formula, theory, remark, unrelaxed work of separation [J/m²], spacing [Å], work function of the contact [eV], change of vacuum level on adding the sheet [eV]
single-layer PdSe2 contacted by Pb(111), r²SCAN+rVV10, -, 0.474, 2.93, 3.90, 0.594
single-layer PtSe2 contacted by Zr(0001), r²SCAN+rVV10, -, 2.476, 2.226, 4.337, 0.648
single-layer PtTe2 contacted by Ru(11-20), r²SCAN+rVV10, the sheet didn't stay whole, 3.206, 1.934, 4.466, 0.317
monolayer PbI2 on In(101), r²SCAN+rVV10, -, 0.247, 3.57, 3.95, -0.0598
monolayer PtSe2 on Re(10-10), r²SCAN+rVV10, the sheet didn't stay whole, 4.190, 1.802, 4.817, 0.459